| Crystal | Symmetry | Case | Functional | Remark | Conduction-band effective mass [m0] |
|---|---|---|---|---|---|
| α-NiMoO4 | C2/m | +2.4% biaxial strain in the (100) plane | r2SCAN meta-GGA | doubtful | 1.94 |
| CaCdZnS<sub>3</sub> | Cm | - | r²SCAN+D3(BJ)-ATM | - | 0.26 |
| C<sub>32</sub>H<sub>22</sub>F<sub>10</sub>N<sub>2</sub>O<sub>6</sub> | P-1 | - | r²SCAN+rVV10 | - | 24.00 |
| MgBr2·9H2O | C2/c | - | r²SCAN+rVV10 | - | 0.44 |
| CdMnTe<sub>2</sub> | Cm | -1% biaxial strain in the (001) plane | r2SCAN meta-GGA | doubtful | 0.90 |
| ordered Mg<sub>0.25</sub>Hg<sub>0.25</sub>Zn<sub>0.5</sub>Te<sub>0.25</sub>Se<sub>0.75</sub> | Cm | -3% biaxial strain in the (001) plane | r2SCAN meta-GGA | - | 0.13 |
| Ag2V2O7 | C2/c | - | r2SCAN meta-GGA | - | 1.60 |
| YCuOS | R-3m | - | DFT (PBEsol) | doubtful | 0.94 |
| CsKSbH | P3m1 | - | DFT-LDA | - | 0.33 |
| Cd<sub>3</sub>Sn<sub>2</sub>Se<sub>3</sub>TeS | Cm | on the lattice of Cd3Zn2Se3TeS | r2SCAN meta-GGA | - | 0.25 |
| C14H24Ge2 | C2/m | - | HSE06+D3 | doubtful: two programs disagree under rVV10 | 2.36 |
| MgTiRhIn | F-43m | - | DFT (PBEsol) | - | 1.21 |